## BiTiBaNaO6 (F-43m), +1% biaxial strain in the (001) plane, other dimensions held
hybrid DFT (HSE06) results
energy relative to the unstrained cell: 2.751 meV/atom
mean in-plane stress, positive in tension: 3.796 GPa

## Si (Pm-3m), +1.5% biaxial strain in the (001) plane
PET-MAD-S 1.6 (machine-learned potential) results
energy relative to the unstrained cell: 5.659 meV/atom
mean in-plane stress, positive in tension: 3.694 GPa

## VTiO4 (I4_1md), +1% uniaxial strain along [100]
MACE-MPA-0 (machine-learned potential) results
energy relative to the unstrained cell: 0.720 meV/atom
uniaxial stress, positive in tension: 1.924 GPa

## NiAgS2 (P6_3/mmc), +2.25% biaxial strain in the (0001) plane, other dimensions held
PET-OMat-S (machine-learned potential) results
energy relative to the unstrained cell: 7.483 meV/atom
mean in-plane stress, positive in tension: 2.843 GPa

## MoTiNb2 (P4/mmm), +0.5% uniaxial strain along [001]
CHGNet 0.3.0 (machine-learned potential) results
energy relative to the unstrained cell: 0.087 meV/atom
uniaxial stress, positive in tension: 0.315 GPa

## Na2TlInF6 (R3), +3% shear strain between [0001] and [11-20]
DFT (r2SCAN) results
energy relative to the unstrained cell: 0.585 meV/atom
shear stress: 0.390 GPa

## Nb2SrBa3O9 (P6_3/mmc), +3% biaxial strain in the (0001) plane
DFT (PBEsol) results
energy relative to the unstrained cell: 14.24 meV/atom
mean in-plane stress, positive in tension: 4.687 GPa

## rock-salt SrO (Fm-3m), +1% uniaxial strain along [110], other dimensions held
DFT (LDA) results
energy relative to the unstrained cell: 0.813 meV/atom
uniaxial stress, positive in tension: 1.807 GPa